Calculated properties

## Cu3HfTe4 in #26, element: Te
r²SCAN, with a core hole results
average Te 3d5/2 binding energy (core-hole method): 572.23 eV
ΔEB of Te 3d5/2 (max − min over sites): 0.69 eV